{"formula": "MoSe2 (0001)/AgYTe2 (100) junction", "xc": "r2SCAN+rVV10", "work of separation [J/m²]": 0.196, "shortest distance across [Å]": 3.65, "interface dipole [eV]": 0.0957}
{"formula": "Zr3O (0001)/ScAlN2 (100) [wurtzite (11-20)] junction", "xc": "r2SCAN+rVV10", "remark": "this method failed a lab check: work of separation", "work of separation [J/m²]": 3.23}
{"formula": "GaSe (0001) (P63/mmc)/TlAgTe (001) junction", "xc": "r2SCAN+rVV10", "work of separation [J/m²]": 0.243, "shortest distance across [Å]": 3.42, "interface dipole [eV]": 0.0285}
{"formula": "P63/mmc WS2(0001) on Imma BaPbO3(110)", "xc": "r2SCAN+rVV10", "work of separation [J/m²]": 0.30, "shortest distance across [Å]": 3.19, "interface dipole [eV]": 0.30}